DFT results

Compound	Theory	Remark	Result
KTa0.25Nb0.75O3/SrHf0.75Sn0.25O3 on SrHf0.75Sn0.25O3(001)	a dielectric-dependent hybrid + spin-orbit coupling	this method failed a lab check: barrier for electrons	electron barrier from KTa<sub>0.25</sub>Nb<sub>0.75</sub>O<sub>3</sub> into SrHf<sub>0.75</sub>Sn<sub>0.25</sub>O<sub>3</sub> 3.027 eV
KTaO<sub>3</sub>/Sr<sub>0.5</sub>Pb<sub>0.5</sub>HfO<sub>3</sub> interface on KTaO<sub>3</sub>(001)	a dielectric-dependent hybrid + spin-orbit coupling	this method failed a lab check: barrier for electrons	electron barrier from KTaO<sub>3</sub> into Sr<sub>0.5</sub>Pb<sub>0.5</sub>HfO<sub>3</sub> 1.081 eV
K<sub>0.5</sub>Ag<sub>0.5</sub>NbO<sub>3</sub>/LaScO<sub>3</sub> interface on NdScO<sub>3</sub>(001)	a dielectric-dependent hybrid + spin-orbit coupling	this method failed a lab check: barrier for electrons	electron barrier from K<sub>0.5</sub>Ag<sub>0.5</sub>NbO<sub>3</sub> into LaScO<sub>3</sub> 3.035 eV
BaSnO<sub>3</sub>/BaTiO<sub>3</sub> interface on PbSnO<sub>3</sub>(001)	a dielectric-dependent hybrid + spin-orbit coupling	this method failed a lab check: barrier for electrons	electron barrier from BaSnO<sub>3</sub> into BaTiO<sub>3</sub> 0.630 eV
SiGe (Ge content 90.625%)/AlGaAs (Al content 62.5%) interface on Ge(110)	HSE06 + spin-orbit coupling	this method failed a lab check: barrier for electrons	electron barrier from Si<sub>0.09375</sub>Ge<sub>0.90625</sub> into Al<sub>0.625</sub>Ga<sub>0.375</sub>As 0.250 eV
AlGaAs (Al content 68.75%)/GaAs interface on GaAs(001)	HSE06 + spin-orbit coupling	-	electron barrier from Al<sub>0.6875</sub>Ga<sub>0.3125</sub>As into GaAs -0.252 eV; hole barrier from Al<sub>0.6875</sub>Ga<sub>0.3125</sub>As into GaAs -0.398 eV; calculated energy gap of Al<sub>0.6875</sub>Ga<sub>0.3125</sub>As 1.954 eV; calculated energy gap of GaAs 1.304 eV
AgTaO3/KTaO3 on KTaO3(001)	a dielectric-dependent hybrid + spin-orbit coupling	this method failed a lab check: barrier for electrons	electron barrier from AgTaO<sub>3</sub> into KTaO<sub>3</sub> -0.149 eV
InAlAs (In content 75%)/In<sub>0.375</sub>Al<sub>0.625</sub>As<sub>0.6875</sub>Sb<sub>0.3125</sub> interface on GaSb(001)	HSE06 + spin-orbit coupling	-	electron barrier from In<sub>0.75</sub>Al<sub>0.25</sub>As into In<sub>0.375</sub>Al<sub>0.625</sub>As<sub>0.6875</sub>Sb<sub>0.3125</sub> 0.564 eV; hole barrier from In<sub>0.75</sub>Al<sub>0.25</sub>As into In<sub>0.375</sub>Al<sub>0.625</sub>As<sub>0.6875</sub>Sb<sub>0.3125</sub> -0.119 eV; calculated energy gap of In<sub>0.75</sub>Al<sub>0.25</sub>As 0.631 eV; calculated energy gap of In<sub>0.375</sub>Al<sub>0.625</sub>As<sub>0.6875</sub>Sb<sub>0.3125</sub> 1.077 eV
In<sub>0.8125</sub>Al<sub>0.1875</sub>As<sub>0.875</sub>P<sub>0.125</sub>/InGaAs (In content 25%) interface on InP(001)	HSE06 + spin-orbit coupling	-	electron barrier from In<sub>0.8125</sub>Al<sub>0.1875</sub>As<sub>0.875</sub>P<sub>0.125</sub> into In<sub>0.25</sub>Ga<sub>0.75</sub>As -0.078 eV; hole barrier from In<sub>0.8125</sub>Al<sub>0.1875</sub>As<sub>0.875</sub>P<sub>0.125</sub> into In<sub>0.25</sub>Ga<sub>0.75</sub>As -0.179 eV; calculated energy gap of In<sub>0.8125</sub>Al<sub>0.1875</sub>As<sub>0.875</sub>P<sub>0.125</sub> 0.865 eV; calculated energy gap of In<sub>0.25</sub>Ga<sub>0.75</sub>As 0.609 eV
In<sub>0.1875</sub>Al<sub>0.8125</sub>As<sub>0.6875</sub>P<sub>0.3125</sub>/Al<sub>0.25</sub>Ga<sub>0.75</sub>As<sub>0.625</sub>P<sub>0.375</sub> interface on GaAs(001)	HSE06 + spin-orbit coupling	-	electron barrier from In<sub>0.1875</sub>Al<sub>0.8125</sub>As<sub>0.6875</sub>P<sub>0.3125</sub> into Al<sub>0.25</sub>Ga<sub>0.75</sub>As<sub>0.625</sub>P<sub>0.375</sub> 0.200 eV; hole barrier from In<sub>0.1875</sub>Al<sub>0.8125</sub>As<sub>0.6875</sub>P<sub>0.3125</sub> into Al<sub>0.25</sub>Ga<sub>0.75</sub>As<sub>0.625</sub>P<sub>0.375</sub> -0.328 eV; calculated energy gap of In<sub>0.1875</sub>Al<sub>0.8125</sub>As<sub>0.6875</sub>P<sub>0.3125</sub> 1.976 eV; calculated energy gap of Al<sub>0.25</sub>Ga<sub>0.75</sub>As<sub>0.625</sub>P<sub>0.375</sub> 1.847 eV
Al0.8125Ga0.1875N/In0.1875Al0.8125N on GaN(0001)	HSE06 + spin-orbit coupling	-	electron barrier from Al<sub>0.8125</sub>Ga<sub>0.1875</sub>N into In<sub>0.1875</sub>Al<sub>0.8125</sub>N -0.736 eV; calculated energy gap of Al<sub>0.8125</sub>Ga<sub>0.1875</sub>N 4.669 eV; calculated energy gap of In<sub>0.1875</sub>Al<sub>0.8125</sub>N 3.668 eV
LaAlO<sub>3</sub>/YAl<sub>0.75</sub>Sc<sub>0.25</sub>O<sub>3</sub> interface on LaAlO<sub>3</sub>(001)	a dielectric-dependent hybrid + spin-orbit coupling	this method failed a lab check: barrier for electrons	electron barrier from LaAlO<sub>3</sub> into YAl<sub>0.75</sub>Sc<sub>0.25</sub>O<sub>3</sub> 1.625 eV